We ran r²SCAN on Al5Ir4Pd (space group P4/mmm, #123) and found that its states at Fermi level with spin-orbit coupling is 0.14 per eV per atom. We ran r2SCAN+rVV10 on CrNp2Rb2S6 (space group C2/m, #12) and found that its states at Fermi level with spin-orbit coupling is 0.31 per eV per atom. We ran r²SCAN on Pt3Sc3Zn (space group Cmcm, #63) and found that its states at Fermi level with spin-orbit coupling is 0.65 per eV per atom and its cohesive energy with spin-orbit coupling is 5.23 eV/atom. We ran r2SCAN+U on Cu2IrNiO6 (space group R3, #146) and found that its states at Fermi level with spin-orbit coupling is 0.16 per eV per atom. We ran r²SCAN on Au2MgMn (space group P4/mmm, #123) and found that its states at Fermi level with spin-orbit coupling is 0.34 per eV per atom. When Ga4IrPtSr2 (space group Amm2, #38) is calculated with r²SCAN, the states at Fermi level with spin-orbit coupling is 0.43 per eV per atom. When Ti2PdPtZn4 (space group P-4m2) is calculated with r²SCAN, the states at Fermi level with spin-orbit coupling is 0.44 per eV per atom. When Hf4N8ScZr3 (space group R-3m, #166) is calculated with r²SCAN, the states at Fermi level with spin-orbit coupling is 0.30 per eV per atom and the cohesive energy with spin-orbit coupling is 7.16 eV/atom. When Pd4AuSb (space group C2/m) is calculated with r²SCAN, the states at Fermi level with spin-orbit coupling is 0.42 per eV per atom. We ran r²SCAN on Co6Hf2Ta5 (space group R-3m, #166) and found that its states at Fermi level with spin-orbit coupling is 0.89 per eV per atom and its cohesive energy with spin-orbit coupling is 6.12 eV/atom. When Al2AuPtZr2 (space group P-6m2, #187) is calculated with r²SCAN, the states at Fermi level with spin-orbit coupling is 0.48 per eV per atom. When Pt2SbSnSr (space group P21/m, #11) is calculated with r²SCAN, the states at Fermi level with spin-orbit coupling is 0.39 per eV per atom. When GaO6Sb2 (space group P42/mnm, #136) is calculated with r²SCAN, the states at Fermi level with spin-orbit coupling is 0.18 per eV per atom. When IrMn3 (space group P4/mmm, #123) is calculated with r²SCAN, the states at Fermi level with spin-orbit coupling is 0.45 per eV per atom and the cohesive energy with spin-orbit coupling is 4.28 eV/atom. We ran r²SCAN on Co2HfIr2TiZn2 (space group P-4m2, #115) and found that its states at Fermi level with spin-orbit coupling is 0.30 per eV per atom and its cohesive energy with spin-orbit coupling is 4.99 eV/atom. We ran r²SCAN on Ta4Rh5Ir (space group P-1) and found that its states at Fermi level with spin-orbit coupling is 0.71 per eV per atom and its cohesive energy with spin-orbit coupling is 6.86 eV/atom. We ran r²SCAN on Au5Ge3Sr4 (space group Cm, #8) and found that its states at Fermi level with spin-orbit coupling is 0.31 per eV per atom. When Mg2SnZn (space group Fm-3m, #225) is calculated with r²SCAN, the states at Fermi level with spin-orbit coupling is 0.25 per eV per atom. We ran r²SCAN on InNi7Sb2 (space group I4/mmm, #139) and found that its states at Fermi level with spin-orbit coupling is 0.48 per eV per atom. When Bi2Cu2LaO4Se2 (space group I4/mmm, #139) is calculated with r2SCAN+rVV10, the states at Fermi level with spin-orbit coupling is 0.22 per eV per atom. We ran r2SCAN+rVV10 on CGdI (space group C2/m, #12) and found that its states at Fermi level with spin-orbit coupling is 0.21 per eV per atom. When MgSb5Sc4 (space group Immm, #71) is calculated with r2SCAN+rVV10, the states at Fermi level with spin-orbit coupling is 0.25 per eV per atom. We ran r²SCAN on Mo2PtRh6 (space group Fmmm, #69) and found that its states at Fermi level with spin-orbit coupling is 0.95 per eV per atom. We ran r²SCAN on Cu5HfPt6 (space group Cmmm, #65) and found that its states at Fermi level with spin-orbit coupling is 0.38 per eV per atom and its cohesive energy with spin-orbit coupling is 5.14 eV/atom.